Calculated properties

Formula, Symmetry, Theory, Result
Cs2KEuF6, Fm-3m, DFT-r2SCAN, unit cell volume (Z = 4) 866.0 Å³
Ag2HgSiS4, "I-42m, no. 121", DFT-r2SCAN, unit cell volume 358.6 Å³; number of atoms in the cell 16
Cu2MgTiO4, "C2/m, no. 12", DFT-HSE06, unit cell volume 182.2 Å³; number of atoms in the cell 16
AlSb, "Cmcm, no. 63", PET-MAD-S 1.6 (machine-learned potential), unit cell volume 196.1 Å³; number of atoms in the cell 8
IrCu2Al, "F-43m, no. 216", PET-OMat-S (machine-learned potential), unit cell volume 209.3 Å³; number of atoms in the cell 16
Zr4C3N, P4/mmm, DFT-r2SCAN, unit cell volume 102.6 Å³; number of formula units Z 1
In3GaTeSe3, Cm, rev-vdW-DF2, unit cell volume 480.0 Å³; number of formula units Z 2
calcite-type VBO3, -, r2SCAN+U, unit cell volume (hexagonal axes) 270.0 Å³; number of formula units Z 6